| Compound | Symmetry | Functional | Long-time d-shell moment in the paramagnet (maximum over sites) [μ_B] | Largest unscreened (instantaneous) d-shell local moment [μ_B] | Ratio of the quasiparticle effective mass to the band mass |
|---|---|---|---|---|---|
| FeAlSn | I4mm | PBEsol+DMFT | 0.869 | 1.827 | 2.832 |